DFT results

formula; symmetry; case; method; remark; result
NaNb₂CO₂; P6₃/mmc; spin-orbit: if heavy; anisotropic Eliashberg theory in r2SCAN; -; superconducting temperature by anisotropic Eliashberg theory in r2SCAN, with any correction for spin-orbit coupling 7.2 K
PbTbCuSe3; Pnma; -; r2SCAN shifted to the HSE06 gap; 4f levels left out; "calculated onset above band gap 0.09 eV; onset of direct absorption at 10 per μm 2.70 eV; direct absorption at 589 nm 0.00 per μm; efficiency of an ideal solar cell 0.5 μm thick by direct absorption 17.4 %"
SnP₂S₆; R3; at 600 K; r2SCAN+rVV10; -; "frequency below which heat is carried (50%) 40 cm-1; frequency below which heat is carried (90%) 81 cm-1"
BaYbCo₄O₇; Pna2₁; -; r2SCAN+U; -; net moment 0.00 μB/atom